Cd3Zn2TeSe4 (space group No. 44) was studied in r2SCAN+rVV10, where its me* equals 0.11 mₑ.
AlAu (space group No. 164) (superlattice period 4 + 4) was studied in MS2 (remark: doubtful), where its electronic density of states near the Fermi level (within about 0.4 eV) equals 0.317 states/eV per atom.